zinc diphosphide in Pna21 | r2SCAN meta-GGA (remark: signs depend on the cell's orientation) | electrons' part of the Pockels coefficient (r42): 1.69 pm/V | electrons' part of the Pockels coefficient (r23): 1.73 pm/V | electrons' part of the Pockels coefficient (r33): 1.31 pm/V | electrons' part of the Pockels coefficient (r13): -1.06 pm/V | electrons' part of the Pockels coefficient (r51): -0.97 pm/V
La3InS6 in P21212 | r2SCAN meta-GGA (remark: signs depend on the cell's orientation) | electrons' part of the Pockels coefficient (r63): 0.13 pm/V | electrons' part of the Pockels coefficient (r41): 0.13 pm/V | electrons' part of the Pockels coefficient (r52): 0.14 pm/V
Dy3CuGeS7 in P63 | r2SCAN meta-GGA (remark: signs depend on the cell's orientation) | electrons' part of the Pockels coefficient (r33): 0.25 pm/V | electrons' part of the Pockels coefficient (r13): 0.29 pm/V | electrons' part of the Pockels coefficient (r51): 0.30 pm/V | electrons' part of the Pockels coefficient (r41): 0.00 pm/V
Ga5As2PS3 in Pmm2 | r2SCAN meta-GGA (remark: signs depend on the cell's orientation) | electrons' part of the Pockels coefficient (r51): -2.33 pm/V | electrons' part of the Pockels coefficient (r23): 2.43 pm/V | electrons' part of the Pockels coefficient (r13): -2.27 pm/V | electrons' part of the Pockels coefficient (r42): 2.36 pm/V | electrons' part of the Pockels coefficient (r33): -0.25 pm/V